Task: estimate the r2SCAN result for Y2ScInS6 (R3).
Answer: computed bandgap energy 2.1 eV

Q: What does r²SCAN+rVV10 give for NiVTe4 (P2/m, monoclinic)?
A: The average volume per atom is 25 Å3/atom.

Task: estimate the LDA result for CO2 (P42/mnm).
Answer: effective mass of electrons 1.06 m_0

Q: What does HSE06 give for InCr3Tc2Se8 (R-3m)?
A: The computed bandgap energy is 0.5 eV.

Task: estimate the r²SCAN shifted to the HSE06 gap result for KNa2PO2S2 (C2, monoclinic).
Answer: index of refraction at 589 nm along a principal axis tilted 5° from a 1.72, refractive index along the b axis at 589 nm 1.78 and refractive index n for 589 nm light polarised almost normal to the a–b plane 1.87

Q: What does BEEF-vdW give for BeAl2Te4 (I-4, tetragonal)?
A: The average volume per atom is 30 Å3/atom.

Task: estimate the r2SCAN result for Ba3LuRu2O9 (P63/mmc, hexagonal).
Answer: rms displacement of O along c at 298 K 0.091 angstrom and rms displacement of O perpendicular to c at 298 K 0.093 angstrom

Task: estimate the r²SCAN+rVV10 result for Zn2Sn2Sb3P (C2, monoclinic).
Answer: computed minimum direct band gap 0.31 eV

Q: What does r2SCAN give for Ba2Rh5As4 (Fmmm, orthorhombic)?
A: The minimum rhodium–arsenic bond distance d_min is 2.47 angstrom and the minimum barium–arsenic bond distance d_min is 3.37 angstrom.

Task: estimate the r²SCAN+rVV10 result for hexagonal cadmium selenide (11-20) on top of orthorhombic Pb2OClF (001).
Answer: ideal work of separation 0.53 J/m2, minimum interfacial distance 2.27 angstrom and dipole potential step across the interface 0.25 eV

Task: estimate the r²SCAN+U result for NaZr2VF11 (C2/m, monoclinic).
Answer: linear strain along a (%) per 1% increase in volume 0.28, percent change in lattice parameter b per 1% change in volume 0.40 and Δc/c (%) per 1% ΔV/V 0.22

Task: estimate the r²SCAN+rVV10 result for tetragonal Ta5Ge3 (110) on top of rhombohedral Pt2Te3 (0001).
Answer: ideal work of separation 1.81 J/m2, minimum interfacial distance 2.68 angstrom and ΔΦ (film relative to the substrate) -0.57 eV